According to r2SCAN+rVV10 shifted to the HSE06 gap, orthorhombic Cs3KSe4 (Immm) has a computed absorption edge offset above E_g of 0.47 eV, an absorption threshold for vertical transitions at α = 10 μm⁻¹ of 4.66 eV, an absorption coefficient at 589 nm from direct transitions of 0.41 per μm and an ideal solar cell efficiency η (thickness L = 0.5 μm, direct absorption) of 12.8 %.

According to r2SCAN shifted to the HSE06 gap+SOC, monoclinic Tl2AgPaTe4 (P2/m) has a computed absorption edge offset above E_g of 0.30 eV, an absorption threshold for vertical transitions at α = 10 μm⁻¹ of 1.59 eV, an absorption coefficient at 589 nm from direct transitions of 17 per μm and an ideal solar cell efficiency η (thickness L = 0.5 μm, direct absorption) of 17.0 %.

At the r2SCAN+rVV10 shifted to the HSE06 gap level, monoclinic ZnSnSbAs (Cc) shows a computed absorption edge offset above E_g of 0.16 eV, an absorption threshold for vertical transitions at α = 10 μm⁻¹ of 1.68 eV, an absorption coefficient at 589 nm from direct transitions of 38 per μm and an ideal solar cell efficiency η (thickness L = 0.5 μm, direct absorption) of 13.9 %.

At the r2SCAN+rVV10 shifted to the HSE06 gap level, USnTe4 (Cmc21) shows a computed absorption edge offset above E_g of 0.31 eV, an absorption threshold for vertical transitions at α = 10 μm⁻¹ of 1.31 eV, an absorption coefficient at 589 nm from direct transitions of 22 per μm and an ideal solar cell efficiency η (thickness L = 0.5 μm, direct absorption) of 22.0 %.

According to r2SCAN+U shifted to the HSE06 gap, triclinic V9Sb7O32 (P-1) has a computed absorption edge offset above E_g of 0.12 eV, an absorption threshold for vertical transitions at α = 10 μm⁻¹ of 1.78 eV and an ideal solar cell efficiency η (thickness L = 0.5 μm, direct absorption) of 27.3 %.

According to r2SCAN+U shifted to the HSE06 gap, Fe2AlO4 (P4122) has a computed absorption edge offset above E_g of 1.79 eV, an absorption threshold for vertical transitions at α = 10 μm⁻¹ of 3.44 eV, an absorption coefficient at 589 nm from direct transitions of 0.00 per μm and an ideal solar cell efficiency η (thickness L = 0.5 μm, direct absorption) of 1.3 %.

At the r2SCAN shifted to the HSE06 gap level, triclinic Ba4MnN4 (P-1) shows a computed absorption edge offset above E_g of 0.19 eV, an absorption threshold for vertical transitions at α = 10 μm⁻¹ of 0.74 eV, an absorption coefficient at 589 nm from direct transitions of 20 per μm and an ideal solar cell efficiency η (thickness L = 0.5 μm, direct absorption) of 12.6 %.

According to r2SCAN shifted to the HSE06 gap, Nb4Ir5Sb5 (I-4) has a computed absorption edge offset above E_g of 0.61 eV, an absorption threshold for vertical transitions at α = 10 μm⁻¹ of 2.06 eV, an absorption coefficient at 589 nm from direct transitions of 11 per μm and an ideal solar cell efficiency η (thickness L = 0.5 μm, direct absorption) of 15.7 %.